DFT results

La6As3P [Cm, No. 8]; DFT (r2SCAN); volume of the conventional unit cell: 673.0 Å³; number of formula units Z: 2
WMoS6 [P4mm]; DFT (PBEsol) (remark: doubtful: it relaxed to a cell whose proportions differ from the given one's by over 8%); volume of the conventional unit cell (8 atoms): 231.4 Å³; volume per atom: 28.93 Å³
TaAl2W6Ti3 [Imm2, No. 44]; EAM (force field) (remark: doubtful: it relaxed to a cell whose proportions differ from the given one's by over 8%); volume of the conventional unit cell: 404.4 Å³; number of formula units Z: 2
LuAlSi2O7 [C2, No. 5]; DFT (r2SCAN); volume of the conventional unit cell: 237.0 Å³; number of formula units Z: 2; volume per atom: 10.77 Å³
Ba2SrNSb [P4/mmm, No. 123]; hybrid DFT (HSE06); volume of the conventional unit cell (5 atoms): 158.2 Å³
AgBiCr2O8 [I-4, No. 82]; PET-MAD-S 1.6 (machine-learned potential); volume of the conventional unit cell: 299.6 Å³; number of formula units Z: 2
CsCd4P3 [P4/mmm, No. 123]; PET-OMat-S (machine-learned potential); volume of the conventional unit cell (8 atoms): 216.4 Å³
Ca2Ni3IrSb4 [P-4m2]; DFT (r2SCAN); volume of the conventional unit cell: 200.8 Å³; number of formula units Z: 1; volume per atom: 20.08 Å³
BaCrSe2 [P4/nmm, No. 129]; DFT (PBE); volume of the conventional unit cell (8 atoms): 221.2 Å³
AuCuSn2 [P-3m1]; PET-OMAD-S (machine-learned potential); volume of the conventional unit cell: 81.11 Å³; number of formula units Z: 1; volume per atom: 20.28 Å³
MoFe3Ir12 [P4/mmm, No. 123]; DFT (r2SCAN); volume of the conventional unit cell (Z = 1): 223.5 Å³; volume per atom: 13.97 Å³
Sr4Cd4Pb3Te3 [Cm, No. 8]; DFT (PBE); volume of the conventional unit cell (28 atoms): 955.7 Å³
Cd2SeS [Cm, No. 8]; PET-OMAD-S (machine-learned potential); volume of the conventional unit cell: 422.3 Å³; number of formula units Z: 4; volume per atom: 26.40 Å³
Pb6S2Se3Te [P2/m]; DFT (r2SCAN); volume of the conventional unit cell: 352.0 Å³; number of formula units Z: 1; volume per atom: 29.33 Å³
Sn2TiS2Se4 [P3m1, No. 156]; r²SCAN+D3(BJ); volume of the conventional unit cell (9 atoms): 214.2 Å³
BaZnGa2Mg [I-4m2, No. 119]; SevenNet-0 (machine-learned potential); volume of the conventional unit cell (Z = 2): 243.6 Å³; volume per atom: 24.36 Å³
ilmenite-type TiSnO3 [R-3]; DFT (r2SCAN); volume of the conventional unit cell (hexagonal axes): 482.7 Å³; number of formula units Z: 6
KGaGeS4 [P21, No. 4]; r²SCAN+rVV10; volume of the conventional unit cell: 722.4 Å³; number of formula units Z: 4
Ag2CdSnO4 [C2/m, No. 12]; DFT (r2SCAN); volume of the conventional unit cell (16 atoms): 239.5 Å³; volume per atom: 14.97 Å³
ZrNbTi2N4 [Pmm2, No. 25]; PET-OMat-S (machine-learned potential); volume of the conventional unit cell (Z = 1): 84.54 Å³
B2 TiRu [Pm-3m, No. 221]; DFT (PBE); volume of the conventional unit cell: 29.41 Å³; number of atoms in the cell: 2
Sr2AgAuAsPO8 [Amm2, No. 38]; DFT (PBEsol); volume of the conventional unit cell (28 atoms): 404.8 Å³
RhAl3 [P63/mmc, No. 194]; PET-MAD-S 1.6 (machine-learned potential); volume of the conventional unit cell: 121.7 Å³; number of atoms in the cell: 8
Ti2Ge [I4/mmm, No. 139]; DFT (r2SCAN); volume of the conventional unit cell (12 atoms): 195.4 Å³